crystal; space group; case; functional; remark; result
tetragonal BaAgSF; P4/nmm; p-type carriers; HSE06 with spin–orbit coupling; -; "thermopower at 900 K for a doping level of 1e+18 cm⁻³ 724 uV/K; thermopower at 900 K for a doping level of 1e+19 cm⁻³ 525 uV/K; thermopower at 900 K for a doping level of 1e+20 cm⁻³ 327 uV/K; thermopower at 900 K for a doping level of 1e+21 cm⁻³ 132 uV/K"
alpha-Ca(BH4)2; Fddd; holes; r2SCAN with spin–orbit coupling; -; "thermopower at 900 K for a doping level of 1e+18 cm⁻³ 787 uV/K; thermopower at 900 K for a doping level of 1e+19 cm⁻³ 589 uV/K; thermopower at 900 K for a doping level of 1e+20 cm⁻³ 391 uV/K; thermopower at 900 K for a doping level of 1e+21 cm⁻³ 202 uV/K"
monoclinic Zn2AlAsO6; C2/c; p-type carriers; r2SCAN with spin–orbit coupling; -; "thermopower at 900 K for a doping level of 1e+18 cm⁻³ 850 uV/K; thermopower at 900 K for a doping level of 1e+19 cm⁻³ 652 uV/K; thermopower at 900 K for a doping level of 1e+20 cm⁻³ 454 uV/K; thermopower at 900 K for a doping level of 1e+21 cm⁻³ 255 uV/K"
triclinic RbSb2Se4; P-1; p-type carriers; HSE06 with spin–orbit coupling; -; "thermopower at 900 K for a doping level of 1e+18 cm⁻³ 662 uV/K; thermopower at 900 K for a doping level of 1e+19 cm⁻³ 464 uV/K; thermopower at 900 K for a doping level of 1e+20 cm⁻³ 269 uV/K; thermopower at 900 K for a doping level of 1e+21 cm⁻³ 95 uV/K"
tetragonal BaZnSbF; P4/nmm; p-type carriers; r2SCAN with spin–orbit coupling; The undoped crystal's own electrons and holes change the coefficient by 10 μV/K or more up to 10²⁰ per cm³ at 300 K, up to 10²⁰ at 600 K and up to 10²¹ at 900 K, and the second set's often at heavier doping and lower temperature too. Those values, of which some even have their sign reversed, hang on the overlap, and on giving electrons and holes the same relaxation time. r2SCAN can close a real gap; "thermopower at 900 K for a doping level of 1e+18 cm⁻³ 4 uV/K; thermopower at 900 K for a doping level of 1e+19 cm⁻³ 5 uV/K; thermopower at 900 K for a doping level of 1e+20 cm⁻³ 20 uV/K; thermopower at 900 K for a doping level of 1e+21 cm⁻³ 61 uV/K"
monoclinic C5H4Cl2Cu3N3; P21/m; p-type carriers; HSE06 with spin–orbit coupling; The holes are so heavy that they may hop rather than move in bands, which the calculation assumes; "thermopower at 900 K for a doping level of 1e+18 cm⁻³ 796 uV/K; thermopower at 900 K for a doping level of 1e+19 cm⁻³ 598 uV/K; thermopower at 900 K for a doping level of 1e+20 cm⁻³ 399 uV/K; thermopower at 900 K for a doping level of 1e+21 cm⁻³ 194 uV/K"
Zn4P6N12S; I-43m; holes; HSE06 with spin–orbit coupling; -; "thermopower at 900 K for a doping level of 1e+18 cm⁻³ 839 uV/K; thermopower at 900 K for a doping level of 1e+19 cm⁻³ 640 uV/K; thermopower at 900 K for a doping level of 1e+20 cm⁻³ 442 uV/K; thermopower at 900 K for a doping level of 1e+21 cm⁻³ 244 uV/K"
tetragonal Ag6SiO4(SeO4); I41/amd; p-type carriers; HSE06 with spin–orbit coupling; -; "thermopower at 900 K for a doping level of 1e+18 cm⁻³ 94 uV/K; thermopower at 900 K for a doping level of 1e+19 cm⁻³ 440 uV/K; thermopower at 900 K for a doping level of 1e+20 cm⁻³ 260 uV/K; thermopower at 900 K for a doping level of 1e+21 cm⁻³ 81 uV/K"
Sc4Ti3O12; P1; electrons; HSE06 with spin–orbit coupling; -; "thermopower at 900 K for a doping level of 1e+18 cm⁻³ -802 uV/K; thermopower at 900 K for a doping level of 1e+19 cm⁻³ -604 uV/K; thermopower at 900 K for a doping level of 1e+20 cm⁻³ -406 uV/K; thermopower at 900 K for a doping level of 1e+21 cm⁻³ -212 uV/K"
Ba2ZnSc(BO3)3; P-1; electrons; HSE06 with spin–orbit coupling; -; "thermopower at 900 K for a doping level of 1e+18 cm⁻³ -578 uV/K; thermopower at 900 K for a doping level of 1e+19 cm⁻³ -380 uV/K; thermopower at 900 K for a doping level of 1e+20 cm⁻³ -192 uV/K; thermopower at 900 K for a doping level of 1e+21 cm⁻³ -39 uV/K"
hexagonal WMo3Te2S6; P-6m2; p-type carriers; r2SCAN with spin–orbit coupling; The undoped crystal's own electrons and holes change the coefficient by 10 μV/K or more up to 10²⁰ per cm³ at 300 K, up to 10²⁰ at 600 K and up to 10²¹ at 900 K, and the second set's often at heavier doping and lower temperature too. Those values, of which some even have their sign reversed, hang on the overlap, and on giving electrons and holes the same relaxation time. r2SCAN can close a real gap; "thermopower at 900 K for a doping level of 1e+18 cm⁻³ -1 uV/K; thermopower at 900 K for a doping level of 1e+19 cm⁻³ 0 uV/K; thermopower at 900 K for a doping level of 1e+20 cm⁻³ 12 uV/K; thermopower at 900 K for a doping level of 1e+21 cm⁻³ 40 uV/K"
trigonal CsHgBr3; P3121; conduction electrons; r2SCAN with spin–orbit coupling; -; "thermopower at 900 K for a doping level of 1e+18 cm⁻³ -553 uV/K; thermopower at 900 K for a doping level of 1e+19 cm⁻³ -356 uV/K; thermopower at 900 K for a doping level of 1e+20 cm⁻³ -173 uV/K"
Bi6TiO8(PO4)2; C2; electrons; r2SCAN with spin–orbit coupling; -; "thermopower at 900 K for a doping level of 1e+18 cm⁻³ -763 uV/K; thermopower at 900 K for a doping level of 1e+19 cm⁻³ -565 uV/K; thermopower at 900 K for a doping level of 1e+20 cm⁻³ -366 uV/K; thermopower at 900 K for a doping level of 1e+21 cm⁻³ -163 uV/K"
BaAu2; P6/mmm; electrons; r2SCAN with spin–orbit coupling; The undoped crystal's own electrons and holes change the coefficient by 10 μV/K or more up to 10²¹ per cm³ at 300 K, up to 10²¹ at 600 K and up to 10²¹ at 900 K, and the second set's often at heavier doping and lower temperature too. Those values hang on the overlap, and on giving electrons and holes the same relaxation time. r2SCAN can close a real gap. HSE06 gives these bands no gap; "thermopower at 900 K for a doping level of 1e+18 cm⁻³ -17 uV/K; thermopower at 900 K for a doping level of 1e+19 cm⁻³ -17 uV/K; thermopower at 900 K for a doping level of 1e+20 cm⁻³ -17 uV/K; thermopower at 900 K for a doping level of 1e+21 cm⁻³ -16 uV/K"
orthorhombic Cs2S3; Cmc21; p-type carriers; HSE06 with spin–orbit coupling; The holes are so heavy that they may hop rather than move in bands, which the calculation assumes; "thermopower at 900 K for a doping level of 1e+18 cm⁻³ 787 uV/K; thermopower at 900 K for a doping level of 1e+19 cm⁻³ 589 uV/K; thermopower at 900 K for a doping level of 1e+20 cm⁻³ 390 uV/K; thermopower at 900 K for a doping level of 1e+21 cm⁻³ 188 uV/K"
monoclinic C4H14O6P2Sn; P21/c; p-type carriers; r2SCAN with spin–orbit coupling; The holes are so heavy that they may hop rather than move in bands, which the calculation assumes; "thermopower at 900 K for a doping level of 1e+18 cm⁻³ 778 uV/K; thermopower at 900 K for a doping level of 1e+19 cm⁻³ 580 uV/K; thermopower at 900 K for a doping level of 1e+20 cm⁻³ 381 uV/K; thermopower at 900 K for a doping level of 1e+21 cm⁻³ 179 uV/K"
cubic Cs2RbYF6; Fm-3m; p-type carriers; HSE06 with spin–orbit coupling; -; "thermopower at 900 K for a doping level of 1e+18 cm⁻³ 932 uV/K; thermopower at 900 K for a doping level of 1e+19 cm⁻³ 734 uV/K; thermopower at 900 K for a doping level of 1e+20 cm⁻³ 536 uV/K; thermopower at 900 K for a doping level of 1e+21 cm⁻³ 338 uV/K"
tetragonal BaAl4Sb2O12; I4/m; p-type carriers; r2SCAN with spin–orbit coupling; -; "thermopower at 900 K for a doping level of 1e+18 cm⁻³ 722 uV/K; thermopower at 900 K for a doping level of 1e+19 cm⁻³ 524 uV/K; thermopower at 900 K for a doping level of 1e+20 cm⁻³ 326 uV/K; thermopower at 900 K for a doping level of 1e+21 cm⁻³ 137 uV/K"
TmVO4; I41/amd; electrons; r2SCAN with spin–orbit coupling; -; "thermopower at 900 K for a doping level of 1e+18 cm⁻³ -664 uV/K; thermopower at 900 K for a doping level of 1e+19 cm⁻³ -466 uV/K; thermopower at 900 K for a doping level of 1e+20 cm⁻³ -271 uV/K; thermopower at 900 K for a doping level of 1e+21 cm⁻³ -105 uV/K"
tetragonal Cu3NbO4; I-42m; conduction electrons; r2SCAN with spin–orbit coupling; The undoped crystal's own electrons and holes change the coefficient by 10 μV/K or more up to 10¹⁹ per cm³ at 300 K, up to 10²⁰ at 600 K and up to 10²⁰ at 900 K, and the second set's often at heavier doping and lower temperature too. Those values hang on the overlap, and on giving electrons and holes the same relaxation time. r2SCAN can close a real gap. HSE06 gives these bands a gap of 1.35 eV; "thermopower at 900 K for a doping level of 1e+18 cm⁻³ -85 uV/K; thermopower at 900 K for a doping level of 1e+19 cm⁻³ -85 uV/K; thermopower at 900 K for a doping level of 1e+20 cm⁻³ -86 uV/K"
beta-Ag2HgI4; -; p-type carriers; r2SCAN with spin–orbit coupling; -; "thermopower at 900 K for a doping level of 1e+18 cm⁻³ 678 uV/K; thermopower at 900 K for a doping level of 1e+19 cm⁻³ 480 uV/K; thermopower at 900 K for a doping level of 1e+20 cm⁻³ 286 uV/K; thermopower at 900 K for a doping level of 1e+21 cm⁻³ 115 uV/K"
monoclinic CsAuCl4; C2/c; p-type carriers; r2SCAN with spin–orbit coupling; -; "thermopower at 900 K for a doping level of 1e+18 cm⁻³ 810 uV/K; thermopower at 900 K for a doping level of 1e+19 cm⁻³ 611 uV/K; thermopower at 900 K for a doping level of 1e+20 cm⁻³ 413 uV/K; thermopower at 900 K for a doping level of 1e+21 cm⁻³ 214 uV/K"
orthorhombic Sr2Sn; Pnma; conduction electrons; r2SCAN with spin–orbit coupling; The undoped crystal's own electrons and holes change the coefficient by 10 μV/K or more up to 10¹⁸ per cm³ at 600 K and up to 10¹⁹ at 900 K, and the second set's often at heavier doping and lower temperature too. Those values hang on the gap, and on giving electrons and holes the same relaxation time. r2SCAN usually makes a gap too narrow. HSE06 gives these bands a gap of 0.57 eV; "thermopower at 900 K for a doping level of 1e+18 cm⁻³ -261 uV/K; thermopower at 900 K for a doping level of 1e+19 cm⁻³ -342 uV/K; thermopower at 900 K for a doping level of 1e+20 cm⁻³ -220 uV/K; thermopower at 900 K for a doping level of 1e+21 cm⁻³ -102 uV/K"
Ag2B2Se3S; C2; holes; HSE06 with spin–orbit coupling; -; "thermopower at 900 K for a doping level of 1e+18 cm⁻³ 769 uV/K; thermopower at 900 K for a doping level of 1e+19 cm⁻³ 571 uV/K; thermopower at 900 K for a doping level of 1e+20 cm⁻³ 376 uV/K; thermopower at 900 K for a doping level of 1e+21 cm⁻³ 194 uV/K"